Computed values

tetragonal RbLiSnSb₂ (space group I-4m2); r2SCAN+rVV10; reflectance at 450 nm: 42 %; reflectance at 550 nm: 36 %; reflectance at 633 nm: 33 %; reflectance at 650 nm: 33 %
Ag3As (space group Pm-3m); r²SCAN; reflectance at 450 nm: 42 %; reflectance at 550 nm: 59 %; reflectance at 633 nm: 56 %; reflectance at 650 nm: 55 %
orthorhombic Zr₃IrC (space group Cmcm); r²SCAN; reflectance at 450 nm: 46 %; reflectance at 550 nm: 52 %; reflectance at 633 nm: 54 %; reflectance at 650 nm: 53 %
tetragonal CuMg₆CoO₈ (space group P4/mmm); r2SCAN+U; reflectance at 450 nm: 6 %; reflectance at 550 nm: 6 %; reflectance at 633 nm: 10 %; reflectance at 650 nm: 11 %
monoclinic BaCa₅Au₆ (space group P2/m); r²SCAN; reflectance at 450 nm: 32 %; reflectance at 550 nm: 34 %; reflectance at 633 nm: 57 %; reflectance at 650 nm: 61 %
La3Rh7Ge2 (space group R-3m); r²SCAN; reflectance at 450 nm: 54 %; reflectance at 550 nm: 58 %; reflectance at 633 nm: 63 %; reflectance at 650 nm: 64 %
Nb3Mo4 (space group I4/mmm); r²SCAN; reflectance at 450 nm: 59 %; reflectance at 550 nm: 58 %; reflectance at 633 nm: 61 %; reflectance at 650 nm: 61 %
Ni2InAl (space group P4/mmm); r²SCAN; reflectance at 450 nm: 45 %; reflectance at 550 nm: 48 %; reflectance at 633 nm: 39 %; reflectance at 650 nm: 39 %
Y6Ni2Ga (space group Immm); r²SCAN; reflectance at 450 nm: 50 %; reflectance at 550 nm: 53 %; reflectance at 633 nm: 57 %; reflectance at 650 nm: 58 %
orthorhombic Ni₄InSi (space group Pmc2₁); r²SCAN; reflectance at 450 nm: 45 %; reflectance at 550 nm: 53 %; reflectance at 633 nm: 58 %; reflectance at 650 nm: 59 %
orthorhombic Y₅ScCu₆ (space group Immm); r²SCAN; reflectance at 450 nm: 33 %; reflectance at 550 nm: 41 %; reflectance at 633 nm: 47 %; reflectance at 650 nm: 51 %
monoclinic Ta₃H₂ (space group C2/m); r²SCAN; reflectance at 450 nm: 51 %; reflectance at 550 nm: 52 %; reflectance at 633 nm: 53 %; reflectance at 650 nm: 53 %
TaVMn2 (space group P4/mmm); r²SCAN; reflectance at 450 nm: 61 %; reflectance at 550 nm: 61 %; reflectance at 633 nm: 63 %; reflectance at 650 nm: 63 %
cubic BaIrP (space group P2₁3); r²SCAN; reflectance at 450 nm: 48 %; reflectance at 550 nm: 45 %; reflectance at 633 nm: 37 %; reflectance at 650 nm: 36 %
tetragonal Mn₂TaAl (space group P4/mmm); r²SCAN; reflectance at 450 nm: 49 %; reflectance at 550 nm: 48 %; reflectance at 633 nm: 49 %; reflectance at 650 nm: 50 %
Y2Sc2BiSb (space group I4mm); r2SCAN+rVV10; reflectance at 450 nm: 40 %; reflectance at 550 nm: 32 %; reflectance at 633 nm: 32 %; reflectance at 650 nm: 34 %